BEEF-vdW predicts that half-Heusler titanium cobalt antimonide (space group F-43m) has a spin contribution to the Ti magnetic moment of 0.00 Bohr magnetons and a spin contribution to the Co magnetic moment of 0.00 Bohr magnetons.